Simulation summary

Ti₄Co₃Cu in Pmmm
functional: LDA
remark: doubtful: it includes the strain energy of another functional's geometry
formation energy: -0.3 eV/atom